orthorhombic BaTb2Te4 (Pnma) was studied in Boltzmann equation in r2SCAN, where its r2SCAN BTE coherent share of κ_lat at 300 K equals 10.78 %, its r2SCAN Boltzmann-transport lattice thermal conductivity anisotropy (highest/lowest direction) at 300 K equals 2.33, its lowest principal lattice thermal conductivity at 300 K from the phonon Boltzmann equation with r2SCAN force constants equals 0.92 W/m-K, its ⟨Γ/ω⟩ (phonon BTE, r2SCAN, 300 K) equals 1.42 %, its lattice thermal conductivity (κ_xx + κ_yy + κ_zz)/3 at 300 K (r2SCAN, BTE) equals 1.41 W/m-K and its average lattice thermal conductivity at 300 K for a grain size of 20 nm (r2SCAN) equals 0.743 W/m-K.

S replacing O in a-ZrO2 (averaged over sites) was studied in DFT-HSE06 (remark: this method failed its lab check; a learned potential made the glass), where its charge-state transition level (2+/+) referenced to the VBM equals 3.26 eV, its charge-state transition level (2+/+) under the CBM equals 1.95 eV, its charge-state transition level (+/0) referenced to the VBM equals 1.97 eV, its charge-state transition level (+/0) under the CBM equals 3.24 eV, its charge-state transition level (0/−) referenced to the VBM equals 4.58 eV and its charge-state transition level (0/−) under the CBM equals 0.63 eV.